{"compound": "InRh2Pu2", "space_group": "#127", "method": "r²SCAN", "unit cell volume (Z = 2) [Å³]": 213.6, "volume per atom [Å³]": 21.36}
{"compound": "Li2Pd2Sn", "space_group": "R-3m", "method": "r²SCAN", "unit cell volume (hexagonal axes) [Å³]": 233.8, "number of atoms in the cell": 15}
{"compound": "Cu", "space_group": "Fm-3m", "method": "CHGNet 0.3.0 (machine-learned potential)", "cell volume V (4 atoms) [Å³]": 47.32}
{"compound": "Ru6GeSi2", "space_group": "#174", "method": "vdW-DF-C09", "volume of the unit cell [Å³]": 123.8, "number of formula units Z": 1}
{"compound": "Cu2BaGe", "space_group": "#12", "method": "SevenNet-l3i5 (machine-learned potential)", "conventional cell volume (Z = 2) [Å³]": 179.5}
{"compound": "AlCu6Ni", "space_group": "#123", "method": "HSE06", "unit cell volume [Å³]": 95.67, "number of atoms in the cell": 8}
{"compound": "Al3Hf2Sc", "space_group": "#74", "method": "PET-OMAD-S (machine-learned potential)", "cell volume V (24 atoms) [Å³]": 444.2}
{"compound": "MoGe2", "space_group": "Fddd", "method": "MS2", "remark": "doubtful: it relaxed to a cell whose proportions differ from the given one's by over 8%", "unit cell volume [Å³]": 356.2, "number of atoms in the cell": 24}
{"compound": "GaNi2Zn", "space_group": "#123", "method": "HSE06", "volume of the unit cell (Z = 1) [Å³]": 47.64, "volume per atom [Å³]": 11.91}
{"compound": "BaCa3Se4", "space_group": "P4/mmm", "method": "r²SCAN", "cell volume V [Å³]": 233.6, "number of atoms in the cell": 8}
{"compound": "VZr6GdO16", "space_group": "#1", "method": "r²SCAN", "volume of the conventional unit cell (Z = 1) [Å³]": 284.2, "volume per atom [Å³]": 11.84}
{"compound": "Hg2PuF8", "space_group": "C2", "method": "r²SCAN", "unit cell volume (22 atoms) [Å³]": 330.9}
{"compound": "CuMgS2", "space_group": "#156", "method": "LDA", "cell volume [Å³]": 77.63, "number of atoms in the cell": 4, "volume per atom [Å³]": 19.41}
{"compound": "RuPb2", "space_group": "I4/mcm", "method": "r²SCAN", "unit cell volume (Z = 4) [Å³]": 261.7, "volume per atom [Å³]": 21.81}
{"compound": "RhIrMnHf", "space_group": "#216", "method": "HSE06", "cell volume V [Å³]": 253.8, "number of atoms in the cell": 16, "volume per atom [Å³]": 15.87}
{"compound": "AgBS2", "space_group": "#12", "method": "PBEsol", "volume of the unit cell [Å³]": 277.1, "number of formula units Z": 4}
{"compound": "In3Y5", "space_group": "#193", "method": "r²SCAN", "cell volume (Z = 2) [Å³]": 470.9}
{"compound": "SrSeO3 (strontium selenite)", "space_group": "#62", "method": "HSE06+D3", "cell volume [Å³]": 296.0, "number of formula units Z": 4, "volume per atom [Å³]": 14.80}
{"compound": "orthorhombic MgGeN2", "space_group": "Pna21", "method": "r²SCAN", "volume of the conventional unit cell [Å³]": 187.8, "number of formula units Z": 4}
{"compound": "PuCl3 (plutonium trichloride)", "space_group": "#176", "method": "SOGGA", "volume of the conventional unit cell (Z = 2) [Å³]": 186.8}
{"compound": "Mo2NbS4Se2", "space_group": "#156", "method": "r2SCAN+D3(BJ)", "unit cell volume [Å³]": 177.2, "number of formula units Z": 1, "volume per atom [Å³]": 19.69}
{"compound": "CdMg2S2Te", "space_group": "#36", "method": "HSE06", "unit cell volume (24 atoms) [Å³]": 636.6}
{"compound": "ordered Ga0.2Al0.8As0.8Sb0.2", "space_group": "#5", "method": "GFN1-xTB (tight binding)", "cell volume (20 atoms) [Å³]": 458.0, "volume per atom [Å³]": 22.90}
{"compound": "Ga2Cd2AgCuSe6", "space_group": "#1", "method": "r²SCAN", "cell volume V (12 atoms) [Å³]": 301.4}
{"compound": "VLi2TeO6", "space_group": "#34", "method": "r²SCAN", "unit cell volume (Z = 2) [Å³]": 203.2}
{"compound": "Zr3Ta2", "space_group": "#69", "method": "PBEsol", "unit-cell volume [Å³]": 402.2, "number of formula units Z": 4}
{"compound": "AgTl2", "space_group": "I4/mcm", "method": "r²SCAN", "volume of the conventional unit cell [Å³]": 303.6, "number of formula units Z": 4}
{"compound": "α-germanium nitride", "method": "PBEsol", "volume of the conventional unit cell [Å³]": 348.4, "number of atoms in the cell": 28}
{"compound": "Ru2CaAs2", "space_group": "#139", "method": "PET-OMat-S (machine-learned potential)", "unit-cell volume [Å³]": 185.7, "number of atoms in the cell": 10}
{"compound": "InCuNiMn", "space_group": "#216", "method": "r²SCAN", "unit cell volume [Å³]": 226.2, "number of formula units Z": 4}
{"compound": "CuPt2Li", "space_group": "#25", "method": "r²SCAN", "unit cell volume [Å³]": 54.48, "number of atoms in the cell": 4}
{"compound": "Zn4Au3PdBa2", "space_group": "#115", "method": "r²SCAN", "cell volume [Å³]": 222.2, "number of formula units Z": 1}